Computed values

Within r²SCAN, V2Rh9Zn in P4/mmm is found to have a 11 component of the elastic stiffness tensor in Voigt notation of 388 GPa, a 12 component of the elastic stiffness tensor in Voigt notation of 194 GPa, a 13 component of the elastic stiffness tensor in Voigt notation of 193 GPa, a 33 component of the elastic stiffness tensor in Voigt notation of 370 GPa, a 44 component of the elastic stiffness tensor in Voigt notation of 159 GPa and a 66 component of the elastic stiffness tensor in Voigt notation of 183 GPa.